DFT results

At the PBEsol+DMFT level, CuCo5 (Cmmm) (+0.75% biaxial strain in the (100) plane) shows an electronic heat capacity coefficient γ of 171.72 mJ/(mol K²). At the PBEsol+DMFT level, TiTa₂Mo (Immm) shows an electronic heat capacity coefficient γ of 10.992 mJ/(mol K²). At the PBEsol+DMFT level, VPd₂ (C2/m) shows an electronic heat capacity coefficient γ of 8.634 mJ/(mol K²). At the PBEsol+DMFT level, Nb₃CO₂ (Amm2) shows an electronic heat capacity coefficient γ of 6.018 mJ/(mol K²). According to PBEsol+DMFT, CoAg₃Ti₂Al₂ (C222) has an electronic heat capacity coefficient γ of 11.784 mJ/(mol K²). At the PBEsol+DMFT level, Mo2Pd3Au3 (Pmmn) shows an electronic heat capacity coefficient γ of 50.392 mJ/(mol K²). According to PBEsol+DMFT, a sheet of V₃S₂ (I4/mmm) (2-layer slab) has an electronic heat capacity coefficient γ of 9.460 mJ/(mol K²). According to PBEsol+DMFT, Zr₂NiAu₃ (P4mm) has an electronic heat capacity coefficient γ of 6.438 mJ/(mol K²). At the PBEsol+DMFT level, a (101) film of Pt₄Au (parent-cubic {531} orientation, thickness of about 10 Å, with replacement of the outermost platinum by nickel) shows an electronic heat capacity coefficient γ of 20.690 mJ/(mol K²). At the PBEsol+DMFT level, titanium(II) sulfide (TiS) (P6₃/mmc) (under biaxial strain of -2.4% in the (101̄0) plane) shows an electronic heat capacity coefficient γ of 4.048 mJ/(mol K²). At the PBEsol+DMFT level, Ti₂Co₃Ni₂Al₃ (P4mm) (ε_[100] = +3%, uniaxial) shows an electronic heat capacity coefficient γ of 24.10 mJ/(mol K²). According to PBEsol+DMFT, CrWSi4 (F222) has an electronic heat capacity coefficient γ of 2.154 mJ/(mol K²). According to PBEsol+DMFT, RuCo2Ni2 (C2/m) has an electronic heat capacity coefficient γ of 52.70 mJ/(mol K²). At the PBEsol+DMFT level, MoZrV₂Se₈ (P2/m) (under an applied pressure of 1 GPa) shows an electronic heat capacity coefficient γ of 46.33 mJ/(mol K²). At the PBEsol+DMFT level, TiRhCoIn (I4̄m2) shows an electronic heat capacity coefficient γ of 21.820 mJ/(mol K²). According to PBEsol+DMFT, CoFe4 (C2/m) has an electronic heat capacity coefficient γ of 39.500 mJ/(mol K²). At the PBEsol+DMFT level, Ca2Ni3P4 (P-4m2) shows an electronic heat capacity coefficient γ of 11.043 mJ/(mol K²). At the PBEsol+DMFT level, CrMoNi10 (I4/mmm) shows an electronic heat capacity coefficient γ of 127.6 mJ/(mol K²). At the PBEsol+DMFT level, Y2VPt3 (R-3m) shows an electronic heat capacity coefficient γ of 37.584 mJ/(mol K²). At the PBEsol+DMFT level, VWAgPt (Pmmm) shows an electronic heat capacity coefficient γ of 11.580 mJ/(mol K²). At the PBEsol+DMFT level, Hf₂Co₃Ni₄ (C2/m) (-2.4% biaxial (010) strain at constant perpendicular cell length) shows an electronic heat capacity coefficient γ of 47.007 mJ/(mol K²). According to PBEsol+DMFT, LaTi₂Ga₂ (I4/mmm) (same cell size and shape as LaSc₂Ga₂) has an electronic heat capacity coefficient γ of 34.790 mJ/(mol K²). At the PBEsol+DMFT level, the (110) Heusler TaNi₂Ga surface (t_film = 4.2 Å) shows an electronic heat capacity coefficient γ of 4.336 mJ/(mol K²). According to PBEsol+DMFT, the (101̄1) Co₅Ge₃ surface (P6₃/mcm) (t_film = 3.7 Å) has an electronic heat capacity coefficient γ of 124.72 mJ/(mol K²).